DFT results

crystal, symmetry, case, functional, remark, result
P4mm BaTiO3(100) on F-43m LiAlGe(110), -, -, r2SCAN+rVV10 with HSE06 band edges, -, band offset VBM(BaTiO3) − VBM(LiAlGe) -3.65 eV; band offset CBM(BaTiO3) − CBM(LiAlGe) -0.69 eV
CdI2-type ZrSe2, -, Li interstitial, DFT-HSE06, -, charge-state transition level (+1/0) referenced to the VBM 0.96 eV; charge-state transition level (+1/0) under the CBM 0.00 eV
Ag2Br4Cl, C2/m, -, DFT-HSE06, -, theoretical direct band gap 0.56 eV; theoretical Eg (with SOC) 0.36 eV; theoretical minimum direct band gap with spin-orbit coupling 0.56 eV
Sn3Se4, P21/c, -, DFT-r2SCAN, doubtful: it includes the strain energy of another functional's geometry, formation enthalpy -0.33 eV atom⁻¹
AlHfCu2, P63/mmc, -, DFT-r2SCAN, -, density of electronic states at εF 0.31 per eV per atom
ZnFe3, Cmmm, -, DFT-HSE06, -, net magnetic moment μ 2.12 μ_B/atom
WGe2 on Cd2SeTe(110), -, -, DFT-r2SCAN, -, interface energy 1.17 J m-2
AuZrCl6, P-1, -, r2SCAN+D3(BJ), -, lowest optical-branch frequency at the BZ center (negative for an imaginary mode) 55.06 cm^-1